When CuCo$_2$Fe$_3$(PO$_4$)$_6$ in P1 is calculated with r²SCAN+U, the P 3p electron count per atom (filled states) is 1.0, the centroid of the occupied P 3p PDOS (E$_F$ = 0) is -5.20 eV, the O 2p electron count per atom (filled states) is 5.1 and the centroid of the occupied O 2p PDOS (E$_F$ = 0) is -3.05 eV.
We ran HSE06 on F-43m CuCl(110) on I-42d CuAlS2(110) (remark: this method missed its lab check) and found that its valence band step from the substrate to the film is 0.04 eV and its conduction band step from the substrate to the film is -0.73 eV.
When La5Sn3Br in P63/mcm is calculated with r2SCAN, the percentage change in lattice constant a for a volume change of 1% is 0.24 and the percent change in lattice parameter c per 1% change in volume is 0.51.
We ran r²SCAN+rVV10 on Sr(111)/Al-terminated Ti$_2$AlC(0001) (211 MAX type) and found that its ideal work of separation (W$_{sep}$) is 1.49 J m⁻², its W$_{ad}$ (capped at 2γ_metal) is 0.86 J m⁻², its equilibrium contact angle is 0 ° and its interfacial separation is 2.63 Å.
We ran r2SCAN on Li$_2$ZnSnO$_4$ in Pc and found that its E(VB) − E(VB−1) is 0.00 eV.
We ran r2SCAN on HfZr$_2$Ni$_2$Pt$_2$As$_4$ in Pm and found that its plasma frequency ω$_p$ is 1.14 eV, its rms electron group velocity at E$_F$ is 1.78 ×10⁵ m/s, its ρ$_0$ × λ is 70.7 ×10⁻¹⁶ Ω m², its ħω_p,min is 0.76 eV, its largest principal plasma frequency is 1.34 eV and its product of bulk resistivity and mean free path (ρ$_{0λ}$) along the optimal axis is 53.2 ×10⁻¹⁶ Ω m².
We ran r2SCAN on Y$_3$Zr$_4$ in P6$_3$/m and found that its ε″ (interband, 3 eV) is 13 and its ε″ (interband, 5 eV) is 5.7.
We ran r²SCAN+rVV10 with HSE06 band edges on Pbcn BiVO4(010) on P21/c TaON(100) and found that its valence band step from the substrate to the film is -0.87 eV.
When phase A (Mg$_7$Si$_2$O$_8$(OH)$_6$) (temperature: 300 K) is calculated with r2SCAN, the phononic part of the thermal conductivity for heat flow along the crystallographic a axis is 4.2 W m-1 K-1, the LTC along the b-axis is 4.2 W m-1 K-1 and the κ$_L$,c is 5.2 W m-1 K-1.
When C$_8$H$_8$EuNO$_9$ in P-1 is calculated with r²SCAN+rVV10, the mean Bader charge on nitrogen atoms is -0.74 e, the mean Bader charge on hydrogen atoms is 0.39 e, the mean Bader charge on europium atoms is 2.24 e, the mean Bader charge on carbon atoms is 0.76 e and the mean Bader charge on oxygen atoms is -1.19 e.
We ran r2SCAN on CaScS$_2$F in P4/nmm (temperature: 300 K) and found that its median group speed of heat-carrying modes in the direction of best heat conduction is 2.5 km/s and its τ$_{median}$ of heat carriers along the axis of largest κ is 3.8 ps.
When Bi$_2$GeO$_5$ in C2/c is calculated with r2SCAN, the G-modulus is 25.3 GPa, the E is 65.0 GPa, the transverse contraction ratio is 0.29, the theoretical density is 7.52 g/cm3, the bulk modulus of elasticity is 49.2 GPa and the elastic anisotropy index Aᵁ is 3.5.
When Cs$_2$NbI$_4$Cl$_2$ in I4/mmm is calculated with r²SCAN+rVV10 shifted to the HSE06 gap, the calculated absorption onset relative to the band gap is 1.15 eV, the threshold energy for direct absorption of 10 per micrometer is 2.82 eV, the direct contribution to the absorption coefficient at 589 nm is 0.0078 per μm and the photovoltaic efficiency limit of a 0.5 μm film from direct optical transitions is 5.5 %.
When KI(100) [Fm-3m] deposited on RbI(100) [Fm-3m], coincidence cell 2 is calculated with r²SCAN+rVV10 with HSE06 band edges, the valence band step from the substrate to the film is 0.0795 eV and the conduction band step from the substrate to the film is 0.185 eV.
We ran r2SCAN on Si-wadeite (potassium tetrasilicate) (temperature: 300 K) and found that its frequency below which phonons contribute 50% of κ$_L$ in 100 nm grains is 102 cm-1 and its frequency below which phonons contribute 90% of κ$_L$ in 100 nm grains is 413 cm-1.
When the hydrogen interstitial (H$_{\mathrm{i}}$) in orthorhombic germanium(II) sulfide (in the growth regime where the defect forms most readily) is calculated with r²SCAN+rVV10 with HSE06 band edges (remark: further charges may be stable), the ΔE$_f$(q = +1) with the Fermi energy at the VBM is 0.56 eV and the ΔE$_f$(q = -1) with the Fermi energy at the VBM is 2.60 eV.
We ran r²SCAN+rVV10 with HSE06 band edges on I4mm BaSrTi2O6(110) [perovskite (100)] on P42/nmc HfO2(001) and found that its valence band step from the substrate to the film is 0.96 eV and its conduction band step from the substrate to the film is -2.04 eV.
When β-Al$_{0.5}$Ga$_{1.5}$O$_3$/β-Al$_{0.5}$In$_{0.25}$Ga$_{1.25}$O$_3$ on a (−201) β-Ga$_2$O$_3$ substrate is calculated with a dielectric-dependent hybrid+SOC (remark: this method failed a lab check: barrier for holes), the valence band step from the second layer to the first layer is -0.164 eV.
We ran r²SCAN+U on BaNi(SeO$_3$)$_2$ in C2/c and found that its O 2p electron count per atom (filled states) is 5.0 and its occupied O 2p band center relative to the valence band maximum is -2.77 eV.
We ran r2SCAN on Ti$_3$FePd$_{12}$ in P-6m2 and found that its heat of formation is -0.5 eV atom⁻¹.
We ran r²SCAN shifted to the HSE06 gap on CuZnV$_2$O$_7$ in C2 and found that its zero-frequency electronic refractive index is 2.02, its ε$_{inf}$ is 4.09, its optical constant n at 589 nm is 2.08, its birefringence Δn at long wavelengths is 0.167, its birefringence at 589 nm is 0.188 and its Abbe number V$_d$ is 23.
We ran r²SCAN+U on MnIn$_2$F$_8$ in C2/m and found that its average atomic basin volume of manganese from Bader analysis is 10.4 Å^3, its average atomic basin volume of indium from Bader analysis is 11.0 Å^3 and its average atomic basin volume of fluorine from Bader analysis is 14.5 Å^3.
When ZrPd$_3$ in P6$_3$/mmc is calculated with r2SCAN, the G-modulus is 69.9 GPa, the E is 186 GPa, the transverse contraction ratio is 0.33, the theoretical density is 10.6 g/cm3, the bulk modulus of elasticity is 185 GPa and the elastic anisotropy index Aᵁ is 0.48.
When In$_3$AlAs$_4$ in P-43m is calculated with G0W0 from r²SCAN, with spin-orbit coupling where it matters, at 300 K, the valence-band density of states mass from G₀W₀ is 0.93 m_0.